{"compound": "RhLaTe", "space_group": "P6₃/mmc", "method": "r2SCAN", "volume per atom [Å^3/atom]": 24.6}
{"compound": "Al₃ZnTi₅", "space_group": "P6₃/mcm", "method": "r2SCAN", "remark": "metallic, and in good metals electrons carry most of the heat", "B/G": 1.38, "longitudinal sound velocity v_L [km s⁻¹]": 7.22, "transverse wave speed c_T [km s⁻¹]": 4.38, "Debye sound velocity v_D [km s⁻¹]": 4.84, "Debye temp. [K]": 570, "amorphous limit of the lattice thermal conductivity [W m⁻¹ K⁻¹]": 1.4}